MoInN₂ (#156) by DFT (r2SCAN) -> net moment per formula unit 0.00 μB
Fe₂CuCaO₅ (#63) by DFT (r2SCAN) -> net moment per formula unit 0.00 μB
Be₅WTa₃B₃ (#187) by DFT (r2SCAN) -> net moment per formula unit 0.00 μB
WNaNF₄ (#9) by DFT (r2SCAN) -> net moment per formula unit 0.00 μB